Simulation summary

With PBEsol+DMFT, we obtain for V2TaZrGeSi (P4mm, no. 99) (1 + 1 superlattice) an electronic heat capacity coefficient γ of 7.956 mJ/(mol K²).
Calculations on CoLuSi (P4/nmm, no. 129) with PBEsol+DMFT yield an electronic heat capacity coefficient γ of 6.258 mJ/(mol K²).